First-principles data

r2SCAN+rVV10 predicts that Ag2HgSiTe2Se2 (Fmm2) has a formation energy relative to the convex hull of 77 meV atom⁻¹, a cohesive energy of 2.97 eV atom⁻¹, a theoretical density of 6.31 g/cc and a formation energy with SOC of -0.181 eV atom⁻¹.
DFT-r2SCAN predicts that Ir3Si5 (P21/c) has a formation energy relative to the convex hull of 0.0 meV atom⁻¹, a cohesive energy of 6.25 eV atom⁻¹, a theoretical density of 10.07 g/cc and a formation energy with SOC of -0.652 eV atom⁻¹. When it is measured, the density is 10.17 g/cm³ (monoclinic).
r2SCAN+rVV10 gives Sr3ScP3 (Pnma) a formation energy relative to the convex hull of 0.0 meV atom⁻¹, a cohesive energy of 4.37 eV atom⁻¹ and a theoretical density of 3.44 g/cc.
DFT-r2SCAN gives BaCuMgF7 (P21/c) a formation energy relative to the convex hull of 0.0 meV atom⁻¹, a cohesive energy of 4.50 eV atom⁻¹ and a theoretical density of 4.69 g/cc.
r2SCAN+rVV10 predicts that C12H8CaN2O6 (P21/c) has a formation energy relative to the convex hull of 327 meV atom⁻¹, a cohesive energy of 5.32 eV atom⁻¹ and a theoretical density of 1.86 g/cc.
r2SCAN+rVV10 predicts that OsOBr2 (Immm) has a formation energy relative to the convex hull of 0.0 meV atom⁻¹, a cohesive energy of 4.20 eV atom⁻¹ and a theoretical density of 7.32 g/cc.
r2SCAN+rVV10 predicts that Rb6SrCl8 (Fm-3m) has a formation energy relative to the convex hull of 24 meV atom⁻¹, a cohesive energy of 3.56 eV atom⁻¹ and a theoretical density of 2.64 g/cc.
r2SCAN+rVV10 gives VN3S2Br2 (P-1) a formation energy relative to the convex hull of 321 meV atom⁻¹, a cohesive energy of 3.78 eV atom⁻¹ and a theoretical density of 3.23 g/cc.
r2SCAN+rVV10 gives CuSnH2F8 (P-1) a formation energy relative to the convex hull of 69 meV atom⁻¹, a cohesive energy of 3.71 eV atom⁻¹, a theoretical density of 4.17 g/cc and a formation energy with SOC of -2.096 eV atom⁻¹.
r2SCAN+U predicts that NaFeTiO4 (Pmc21) has a formation energy relative to the convex hull of 8 meV atom⁻¹ and a theoretical density of 4.33 g/cc. Measurements on NaFeTiO4 (Pnma) find a density of 4.339 g/cm³ (X-ray density, X-ray diffraction).
r2SCAN+rVV10 gives C2H14N2O16P4Sc2 (P2/c) a formation energy relative to the convex hull of 28 meV atom⁻¹, a cohesive energy of 4.88 eV atom⁻¹ and a theoretical density of 2.44 g/cc.
r2SCAN+rVV10 gives Cs4U3NpS12 (Im-3m) a formation energy relative to the convex hull of 0.0 meV atom⁻¹, a cohesive energy of 4.79 eV atom⁻¹, a theoretical density of 5.44 g/cc and a formation energy with SOC of -1.658 eV atom⁻¹.
DFT-r2SCAN predicts that Sr2CaTeO6 (Fm-3m) has a formation energy relative to the convex hull of 45 meV atom⁻¹, a cohesive energy of 5.07 eV atom⁻¹, a theoretical density of 5.19 g/cc and a formation energy with SOC of -2.565 eV atom⁻¹.
r2SCAN+U gives Ba2CoMnAl2F14 (C2/c) a formation energy relative to the convex hull of 0.0 meV atom⁻¹ and a theoretical density of 4.64 g/cc.
DFT-r2SCAN predicts that SrCaZn (I4mm) has a formation energy relative to the convex hull of 28 meV atom⁻¹, a cohesive energy of 1.92 eV atom⁻¹ and a theoretical density of 3.18 g/cc.
DFT-r2SCAN predicts that Cs2AgGa3F12 (R-3m) has a formation energy relative to the convex hull of 0.0 meV atom⁻¹, a cohesive energy of 4.11 eV atom⁻¹ and a theoretical density of 4.71 g/cc.
DFT-r2SCAN predicts that calcium carbonate (P321) has a formation energy relative to the convex hull of 8 meV atom⁻¹, a cohesive energy of 6.07 eV atom⁻¹ and a theoretical density of 2.70 g/cc. In experiments on CaCO3 (R-3c), the cohesive energy is 2850 kJ/mol (standard enthalpy of atomisation). In experiments on CaCO3 (hexagonal), the density is 2.71 g/cm³ (single crystal).
DFT-r2SCAN gives Fr2RbYbF6 (Fm-3m) a formation energy relative to the convex hull of 0.0 meV atom⁻¹, a theoretical density of 6.06 g/cc and a formation energy with SOC of -3.440 eV atom⁻¹.
r2SCAN+U predicts that YbFe4Cm3O12 (Pm) has a formation energy relative to the convex hull of 9 meV atom⁻¹, a theoretical density of 9.48 g/cc, a total moment μ_tot of 6 μB per formula unit and a formation energy with SOC of -2.687 eV atom⁻¹.
r2SCAN+rVV10 predicts that calcium tetrafluoroborate (C2/m) has a formation energy relative to the convex hull of 36 meV atom⁻¹, a cohesive energy of 5.44 eV atom⁻¹ and a theoretical density of 3.07 g/cc.
DFT-r2SCAN predicts that BaAg2O4 (I41/a) has a formation energy relative to the convex hull of 0.0 meV atom⁻¹, a cohesive energy of 3.81 eV atom⁻¹ and a theoretical density of 6.55 g/cc.
r2SCAN+rVV10 gives Mg2HgZnSe4 (I-42m) a formation energy relative to the convex hull of 29 meV atom⁻¹, a cohesive energy of 3.09 eV atom⁻¹, a theoretical density of 5.09 g/cc and a formation energy with SOC of -0.980 eV atom⁻¹.
r2SCAN+U gives TlSrUCl6 (P-31c) a formation energy relative to the convex hull of 63 meV atom⁻¹ and a theoretical density of 3.88 g/cc.
r2SCAN+U predicts that BaVAs2O8 (P21/c) has a formation energy relative to the convex hull of 9 meV atom⁻¹ and a theoretical density of 4.54 g/cc.